Computed values

Task: estimate the r2SCAN result for La$_3$Rh$_7$Sb$_4$ in C2/m, No. 12.
Answer: worst-axis ρ$_{0λ}$ 43.4 ×10⁻¹⁶ Ω m²

Q: What does HSE06 + SOC give for holes in SrBiF7 in P21/m (remark: The holes are so heavy that they may hop rather than move in bands, which the calculation assumes)?
A: The thermoelectric power (TEP) at 900 K with doping of 1e+18 per cubic centimetre is 872 μV K⁻¹, the thermoelectric power (TEP) at 900 K with doping of 1e+19 per cubic centimetre is 674 μV K⁻¹, the thermoelectric power (TEP) at 900 K with doping of 1e+20 per cubic centimetre is 476 μV K⁻¹ and the thermoelectric power (TEP) at 900 K with doping of 1e+21 per cubic centimetre is 280 μV K⁻¹.